Calculated properties

When the hexagonal Pd2Si (10-10)/TiSi2 (001) (Cmcm) interface is calculated with r²SCAN+rVV10, the work of interfacial separation is 3.45 J/m^2, the shortest interfacial contact distance is 2.28 angstrom and the Φ(film) − Φ(substrate) is 0.0874 eV.

When P-421c Pd4Se(001) on Pbcn BiVO4(010) is calculated with r²SCAN+rVV10 (remark: this method failed a lab check: work of separation), the work of interfacial separation is 1.16 J/m^2.

When the orthorhombic AlGaN2 (110) [wurtzite (10-10)]/rhombohedral LaCuO2 (01-12) interface is calculated with r²SCAN+rVV10, the work of interfacial separation is 1.63 J/m^2, the shortest interfacial contact distance is 1.77 angstrom and the interface dipole (ID) is 1.13 eV.

When Cc BiScO3(010) on P4mm BaTiO3(110) is calculated with r²SCAN+rVV10, the work of interfacial separation is 2.04 J/m^2 and the shortest interfacial contact distance is 1.92 angstrom.